Calculated properties

## YbPb3 (#221)
DFT-PBEsol results
conventional cell volume: 111.5 Å³
number of formula units Z: 1

## Ag6AsPSe8 (#6)
DFT-PBEsol results
conventional cell volume (Z = 1): 379.9 Å³
volume per atom: 23.74 Å³

## MgLa2TiO6 (#123)
MACE-MPA-0 (machine-learned potential) results
conventional cell volume: 122.2 Å³
number of atoms in the cell: 10

## Mg2Zn3S4Te (#160)
DFT-r2SCAN results
unit cell volume (hexagonal axes): 676.4 Å³
number of formula units Z: 3

## CrMoPt8 (P4/m)
r2SCAN+rVV10 results
volume of the unit cell (10 atoms): 149.3 Å³

## SrHfO3 (#74)
DFT-PBE results
unit cell volume (Z = 4): 278.0 Å³

## In6AlP4As3 (#160)
DFT-PBEsol results
cell volume V (hexagonal axes): 1083 Å³
number of atoms in the cell: 42

## Pt3Co3Ni4 (#156)
DFT-PBEsol results
cell volume V: 121.6 Å³
number of atoms in the cell: 10
volume per atom: 12.16 Å³